Rb2PdC2 (space group P-3m1) (on the lattice of K2PdC2) was studied in DFT-HSE06, where its average distance from each atom to its closest neighbor equals 2.113 angstrom and its avg. NN distance at the Rb site (12 neighbors) equals 3.397 angstrom. Within DFT-r2SCAN, HfMo5Ga2 (space group P-4m2) (on the lattice of HfCr5Ga2) is found to have an average distance from each atom to its closest neighbor of 2.419 angstrom and an avg. 1NN shell distance (Mo site) of 2.467 angstrom. Within DFT-HSE06, rock-salt YN (space group Fm-3m) (+2.4% shear strain between [001] and [110]) is found to have an average distance from each atom to its closest neighbor of 2.441 angstrom, a shortest N–neighbor distance in the first coordination shell of 2.441 angstrom and a longest N–X distance (X = first-shell neighbor) of 2.441 angstrom. S (space group C2/c, no. 15) (strained +1.5% in shear between [010] and [001]) was studied in HSE06+D3, where its average distance from each atom to its closest neighbor equals 1.970 angstrom, its shortest S–neighbor distance in the first coordination shell equals 1.970 angstrom and its longest S–X distance (X = first-shell neighbor) equals 2.142 angstrom. Within DFT-r2SCAN, a (010)-oriented TlAg2AsS4 surface (space group I222, no. 23) (6.8 Å thick film) is found to have an average distance from each atom to its closest neighbor of 2.402 angstrom, a distance between the top and bottom atomic planes of the slab of 6.135 angstrom and a minimum interatomic distance of 2.155 angstrom. Within r2SCAN+D3(BJ), Mo3Nb2Se10 (space group Cm, no. 8) (-3.6% biaxial strain in (001), no Poisson relaxation) is found to have an average distance from each atom to its closest neighbor of 2.525 angstrom, a shortest Nb–neighbor distance in the first coordination shell of 2.523 angstrom and a longest Nb–X distance (X = first-shell neighbor) of 2.603 angstrom. Within DFT-PBEsol, a (010)-oriented Ni2PtFe4Mn surface (space group Cm, no. 8) (4.1 Å thick film) is found to have an average distance from each atom to its closest neighbor of 2.376 angstrom, a distance between the top and bottom atomic planes of the slab of 2.991 angstrom and a minimum interatomic distance of 2.300 angstrom. a (010)-oriented Al2SrBa2As4 surface (space group C2/m, no. 12) (4.2 Å thick film) was studied in DFT-HSE06, where its average distance from each atom to its closest neighbor equals 2.596 angstrom, its distance between the top and bottom atomic planes of the slab equals 4.060 angstrom and its minimum interatomic distance equals 2.303 angstrom.